compound, space group, method, remark, result
Cu2InAlSe2S2, C2, HSE06+SOC, -, 900 K intrinsic carrier concentration 1.2e+15 cm^-3
LaAuTeS, R-3m, r2SCAN+SOC, "The undoped crystal's own electrons and holes change the coefficient by 10 μV/K or more up to 10¹⁹ per cm³ at 300 K, up to 10²⁰ at 600 K and up to 10²⁰ at 900 K, and the second set's often at heavier doping and lower temperature too. Those values, of which some even have their sign reversed, hang on the gap, and on giving electrons and holes the same relaxation time. r2SCAN can close a real gap", 300 K intrinsic carrier concentration 6.3e+18 cm^-3; 600 K intrinsic carrier concentration 1.6e+19 cm^-3; 900 K intrinsic carrier concentration 2.8e+19 cm^-3
LiErGe, P-62m, r2SCAN+SOC, "The undoped crystal's own electrons and holes change the coefficient by 10 μV/K or more up to 10²⁰ per cm³ at 300 K, up to 10²⁰ at 600 K and up to 10²¹ at 900 K, and the second set's often at heavier doping and lower temperature too. Those values, of which some even have their sign reversed, hang on the overlap, and on giving electrons and holes the same relaxation time. r2SCAN can close a real gap. In the DFT code and without spin-orbit coupling, HSE06 gives these bands no gap", 300 K intrinsic carrier concentration 5.2e+19 cm^-3; 600 K intrinsic carrier concentration 9e+19 cm^-3; 900 K intrinsic carrier concentration 1.5e+20 cm^-3
Ca3BiSb, Pmmn, r2SCAN+SOC, "The undoped crystal's own electrons and holes change the coefficient by 10 μV/K or more up to 10¹⁸ per cm³ at 600 K and up to 10¹⁹ at 900 K, and the second set's often at heavier doping and lower temperature too. Those values hang on the gap, and on giving electrons and holes the same relaxation time. r2SCAN usually makes a gap too narrow", 600 K intrinsic carrier concentration 1.1e+17 cm^-3; 900 K intrinsic carrier concentration 2e+18 cm^-3
Ag2O3, Fdd2, r2SCAN+SOC, "The undoped crystal's own electrons and holes change the coefficient by 10 μV/K or more up to 10¹⁹ per cm³ at 600 K and up to 10²⁰ at 900 K, and the second set's often at heavier doping and lower temperature too. Those values, of which some even have their sign reversed, hang on the gap, and on giving electrons and holes the same relaxation time. r2SCAN usually makes a gap too narrow. HSE06 gives these bands a gap of 1.71 eV", 600 K intrinsic carrier concentration 7.2e+17 cm^-3; 900 K intrinsic carrier concentration 1.4e+19 cm^-3
BaSrZnAs2, Cmc21, r2SCAN+SOC, "The undoped crystal's own electrons and holes change the coefficient by 10 μV/K or more up to 10¹⁸ per cm³ at 900 K, and the second set's often at heavier doping and lower temperature too. Those values hang on the gap, and on giving electrons and holes the same relaxation time. r2SCAN usually makes a gap too narrow. HSE06 gives these bands a gap of 1.08 eV", 600 K intrinsic carrier concentration 1e+16 cm^-3; 900 K intrinsic carrier concentration 3.3e+17 cm^-3
Ag2SnSe2S, Cmc21, HSE06+SOC, -, 600 K intrinsic carrier concentration 1.2e+16 cm^-3; 900 K intrinsic carrier concentration 3.1e+17 cm^-3
lapieite (CuNiSbS3), -, HSE06+SOC, -, 900 K intrinsic carrier concentration 8.1e+16 cm^-3
SrAg4Sb2, R-3m, r2SCAN+SOC, "The undoped crystal's own electrons and holes change the coefficient by 10 μV/K or more up to 10²¹ per cm³ at 300 K, up to 10²¹ at 600 K and up to 10²¹ at 900 K, and the second set's often at heavier doping and lower temperature too. Those values, of which some even have their sign reversed, hang on the overlap, and on giving electrons and holes the same relaxation time. r2SCAN can close a real gap. HSE06 gives these bands no gap", 300 K intrinsic carrier concentration 4.9e+20 cm^-3; 600 K intrinsic carrier concentration 5.1e+20 cm^-3; 900 K intrinsic carrier concentration 5.5e+20 cm^-3
BiSb3S6, P21/m, r2SCAN+SOC, "The undoped crystal's own electrons and holes change the coefficient by 10 μV/K or more up to 10¹⁹ per cm³ at 900 K, and the second set's often at heavier doping and lower temperature too. Those values hang on the gap, and on giving electrons and holes the same relaxation time. r2SCAN usually makes a gap too narrow. HSE06 gives these bands a gap of 1.24 eV", 600 K intrinsic carrier concentration 1.8e+16 cm^-3; 900 K intrinsic carrier concentration 5.9e+17 cm^-3